H2CdF4 [C2/m], at 7.5 GPa
functional: r2SCAN
harmonic average of the effective mass of holes over crystal directions: 2.816 m0

Mg3BN3 [P4/mmm]
functional: rVV10
remark: doubtful: the gap is so narrow that the bands may be inverted
harmonic average of the effective mass of holes over crystal directions: 0.824 m0